{"formula": "SrMgFe(PO4)2", "sg": "P-1", "xc": "r2SCAN+U", "NN P–O separation [Å]": 1.51, "NN Fe–O separation [Å]": 1.99, "NN Mg–O separation [Å]": 2.02, "NN Sr–O separation [Å]": 2.49}